DFT results

Crystal; Space group; Theory; R(450 nm) [%]; R(550 nm) [%]; R(633 nm) [%]; R(650 nm) [%]
Y3Zn2; P4/mbm, No. 127; r²SCAN; 41; 54; 61; 63
HoNiGe2; Cmcm; r²SCAN; 48; 47; 49; 50
CuPt2Ta; Pmmn, No. 59; r²SCAN; 54; 52; 54; 54
Mo10Ta; C2/m, No. 12; r²SCAN; 59; 58; 61; 61
As2CaZr; R3m, No. 160; r²SCAN; 31; 28; 40; 44
Ba3Bi2O; Cmcm, No. 63; r2SCAN+rVV10; 29; 25; 30; 31
AgAl5PtSr; Imm2, No. 44; r²SCAN; 60; 57; 54; 54
Nb5Mo4Pd; P4/mmm; r²SCAN; 56; 60; 66; 66
Al6PtY; P4/mmm, No. 123; r²SCAN; 57; 57; 58; 58
AuPdScZr; F-43m, No. 216; r²SCAN; 27; 39; 56; 58
YPt5; P6/mmm; r²SCAN; 59; 66; 64; 64
CoGe4Ni3; Pm, No. 6; r²SCAN; 47; 52; 54; 54
CuRh8Y3; R3m, No. 160; r²SCAN; 59; 67; 67; 67
Sc3TiC2S2; P3m1; r²SCAN; 40; 40; 40; 39
Ir2RhV3; P4/mmm, No. 123; r²SCAN; 64; 64; 61; 61
AuBa2NRh; P4/mmm, No. 123; r2SCAN+rVV10; 38; 43; 48; 49
As2GeLa6S3; C2/m, No. 12; r2SCAN+rVV10; 29; 26; 24; 23
CLa2; R-3m, No. 166; r2SCAN+rVV10; 42; 51; 48; 46
Zn5Ga2Al4; C2/m; r²SCAN; 82; 83; 83; 82